DFT results

| compound | space group | method | remark | result |
|---|---|---|---|---|
| monocalcium gallate | Fd-3m | r2SCAN | - | crystallographic density Dx 4.92 g/cm³; ΔE vs. competing phases 85 meV per atom; E_coh per atom 5.07 eV per atom |
| TiO2-Al2O3-HfO2 glass (molar ratio 47.9:22.7:29.4) | - | r2SCAN+rVV10 | a learned potential made the glass | mass density ρm 5.16 g/cm³ |